First-principles data

cubic AgBa2Sb (No. 225); SevenNet-0 (machine-learned potential); unit cell volume: 590.5 Å³; number of formula units Z: 4; volume per atom: 36.91 Å³
orthorhombic Hf2CaKO6 (No. 65); GGA-PBEsol; unit cell volume: 269.6 Å³; number of atoms in the cell: 20
tetragonal CoSmCaO4 (No. 107); r²SCAN; unit cell volume: 161.8 Å³; number of formula units Z: 2
PtNiSi2 (Pmn21); PET-OMat-S (machine-learned potential); unit cell volume (8 atoms): 110.6 Å³
α-GaAgO2; AM05; unit cell volume (hexagonal axes): 143.8 Å³; number of atoms in the cell: 12; volume per atom: 11.98 Å³
monoclinic ZnCs2SbH (No. 11); PET-OMat-S (machine-learned potential); unit cell volume: 372.6 Å³; number of formula units Z: 2
hexagonal Pt2Si3 (No. 194); r²SCAN; unit cell volume: 159.0 Å³; number of formula units Z: 2
orthorhombic AgIO3 (No. 29); HSE; unit cell volume (Z = 8): 660.8 Å³
cubic BiIn (No. 221); MACE-MPA-0 (machine-learned potential); unit cell volume: 58.83 Å³; number of atoms in the cell: 2
α-YSF (P4/nmm); GGA-PBE; unit cell volume (Z = 2): 98.58 Å³
olivine Cd2GeO4; r²SCAN; unit cell volume: 385.0 Å³; number of formula units Z: 4; volume per atom: 13.75 Å³
hexagonal ScBN2 (No. 187); rev-vdW-DF2; unit cell volume (4 atoms): 43.83 Å³
monoclinic ordered Sn2.5Ge0.5N4 (No. 6); GGA-PBEsol; unit cell volume (14 atoms): 218.8 Å³
tetragonal MgSnO2 (No. 99); PBE+D3(BJ); unit cell volume: 68.37 Å³; number of atoms in the cell: 4; volume per atom: 17.09 Å³
hexagonal Ni2Rh3Ti3B (No. 189); HSE; unit cell volume (9 atoms): 112.4 Å³
Hf2ZrSe5S (Cm); PET-MAD-S 1.6 (machine-learned potential); unit cell volume (18 atoms): 450.9 Å³